DFT results

Cd4Na3 (space group Immm) by r2SCAN+rVV10 -> total spin moment 0.00 μB/formula unit
Be2CuPt (space group P4/mmm) by r2SCAN+rVV10 -> net magnetic moment 0.00 μB per formula unit
Nb13B2N5 (space group P3) by DFT-r2SCAN -> net moment 0.00 μB/formula unit
MnSrF4 (space group I4_1/a) by r2SCAN+U -> net magnetic moment 0.00 μB per formula unit
Ru4EuLaSi4 (space group P4/mmm) by DFT-r2SCAN -> total spin moment per formula unit 6.94 μB
silicon dioxide (space group Pna2_1) by DFT-r2SCAN -> magnetic moment 0.00 μB/formula unit
MoVSr2O6 (space group P4/mmm) by r2SCAN+U -> magnetic moment 0.00 μB per formula unit
CuPd4 (space group I4/m) by DFT-r2SCAN -> total spin moment 1.22 μB per formula unit
K7Cs2O3I3 (space group P4/mmm) by DFT-r2SCAN -> total magnetic moment per formula unit 0.00 Bohr magnetons
Fe2O5PF (space group Cc) by DFT-PBE -> total magnetic moment 0.00 μB/formula unit
Ti6N7 (space group P-3m1) by r2SCAN+rVV10 -> magnetic moment 0.00 μB per formula unit
WTe3O9 (space group P1) by r2SCAN+rVV10 -> total magnetic moment 0.00 μB per formula unit